Calculated properties

With r²SCAN, we obtain for CaBiTeO6 (P-31c, trigonal) a quadrupole coupling size (Bi) of 201 MHz, a highest NQR line (Bi) of 33.5 MHz, a field gradient Vzz (Te) of 3.31 ×10²¹ V/m², a field gradient's asymmetry (Te) of 0.00, a field gradient Vzz (O) of 10.2 ×10²¹ V/m² and a field gradient's asymmetry (O) of 0.96. Calculations on GeSb4Se4 (P-3m1) with G₀W₀@HSE06 with spin-orbit coupling yield an inversion energy by G0W0 (negative if inverted) of -0.67 eV, a margin of the class by G0W0 of 0.66 eV and a lasting inversion energy by G0W0 of 0.00 eV. With PBE0, we obtain for a defect pair of a substitutional Y impurity at the Hf site and a substitutional Y impurity at the Hf site in HfSiO4 (I4_1/amd, tetragonal) a binding energy (positive if they attract) (Y_Hf(0) + Y_Hf(0) → Y_Hf–Y_Hf(0)) of 0.35 eV, a binding energy (positive if they attract) (Y_Hf(-1) + Y_Hf(0) → Y_Hf–Y_Hf(-1)) of 0.14 eV and a binding energy (positive if they attract) (Y_Hf(-1) + Y_Hf(-1) → Y_Hf–Y_Hf(-2)) of -0.35 eV. With r²SCAN, we obtain for MnCoSi4 (P4/mmm, tetragonal) a shear modulus of 132 GPa and a Young's modulus of 320 GPa. Calculations on the (100) surface of VAuAl (P4/nmm) (ending in half a plane of VAuAl over VAuAl) with r²SCAN yield a moment within spheres of topmost atoms (V) of 2.15 μB. Calculations on ZrO2 (Pca21) with r²SCAN+SOC yield a valence spin splitting of 0.00 meV and a conduction spin splitting of 31 meV. Calculations on Y4Sn2N (I4/mmm, tetragonal) with r²SCAN yield a plasma frequency of 2.21 eV, a rms Fermi velocity of 2.43 ×10⁵ m/s, a resistivity times mean free path of 27.4 ×10⁻¹⁶ Ω m², a lowest plasma frequency of 1.99 eV, a highest plasma frequency of 2.31 eV and a resistivity times mean free path along best axis of 24.8 ×10⁻¹⁶ Ω m². With r²SCAN, we obtain for Li3Pd4Ge (I4/mmm) a states at the Fermi level of 0.28 per eV per atom. With r²SCAN, we obtain for Ti5Si4 (Pnma, orthorhombic) an elastic constant (C11) of 307 GPa, an elastic constant (C12) of 73.1 GPa, an elastic constant (C13) of 77.0 GPa, an elastic constant (C22) of 286 GPa, an elastic constant (C23) of 85.7 GPa and an elastic constant (C33) of 287 GPa. Calculations on Sc3Mg3Pd2Pt (P-62m, hexagonal) with r²SCAN yield an electrons per atom (filled shells, Sc 3d) of 1.8, a band centre from the Fermi level (filled shells, Sc 3d) of -1.94 eV, an electrons per atom (filled shells, Pd 4d) of 9.4, a band centre from the Fermi level (filled shells, Pd 4d) of -3.55 eV, an electrons per atom (filled shells, Pt 5d) of 9.3 and a band centre from the Fermi level (filled shells, Pt 5d) of -3.77 eV. With HSE, we obtain for K2H2Po (C2/c, monoclinic) a computed band gap of 3.64 eV. Calculations on HfSnS2 (R-3m) with r²SCAN yield a width of hyperbolic range of 0.14 eV and a mean interband ε2 from 800 to 2500 nm of 12.